Simulation summary

crystal  space group  functional  constant-volume specific heat (Cv, 298 K) [J g⁻¹ K⁻¹]
ErMoO4F  P21/c  r2SCAN  0.384
HfNiGe  F4̄3m, no. 216  r2SCAN  0.225
ordered In₀.₁₂₅Al₀.₈₇₅N  Cm, no. 8  r2SCAN  0.599
Fr₃V₂Br₉  P6₃/mmc, no. 194  r²SCAN+U+rVV10  0.227
VO₂  C2/m, no. 12  r²SCAN+U  0.648
Cu₃PO₄  P3̄m1, no. 164  r2SCAN  0.526
KAsO₂  Pbcm, no. 57  r2SCAN  0.560
CsHoSiS₄  P2₁2₁2₁, no. 19  r²SCAN+rVV10  0.339